Computed values

Calculations on hexagonal tungsten dinitride [P6₄22, No. 181] with DFT (PBEsol) yield a calculated band gap of 0.87 eV. With DFT (r2SCAN), we obtain for Mo3Ni2Si3 [Cmcm] a volume of 13.0 Å³/atom.